Calculations on Fe6NiRh (#139) (transition: Curie) with PBE force theorem yield a Curie–Weiss temperature from the magnetic force theorem of 1743 K, a magnon bandwidth from the magnetic force theorem of 612 meV and a coefficient D of the long-wavelength magnon dispersion ħω ≈ Dq² from the force theorem of 403 meV Å².

With PBE force theorem, we obtain for Cl6MnPdRb2 (#123) (transition: Néel) a Curie–Weiss temperature from the magnetic force theorem of -125 K, a magnon bandwidth from the magnetic force theorem of 410 meV and a magnon velocity from the magnetic force theorem of 31.4 km/s.

With PBE force theorem, we obtain for ZrFeSb (Pnma) (transition: Néel) a Curie–Weiss temperature from the magnetic force theorem of 5.0 K, a magnon bandwidth from the magnetic force theorem of 184 meV and a magnon velocity from the magnetic force theorem of 45.0 km/s.

With PBE force theorem, we obtain for Co5H (#87) (transition: Curie) a Curie–Weiss temperature from the magnetic force theorem of 1417 K, a magnon bandwidth from the magnetic force theorem of 686 meV and a coefficient D of the long-wavelength magnon dispersion ħω ≈ Dq² from the force theorem of 627 meV Å².